Within r²SCAN+U, Cr1 F5 Mg1 in P212121, #19 is found to have a unit cell volume (Z = 4) of 318.1 Å³.
La4 Pd1 S2 Se1 in P2/m, #10 was studied in MACE-MPA-0 (machine-learned potential), where its unit cell volume equals 215.8 Å³ and its number of formula units Z equals 1.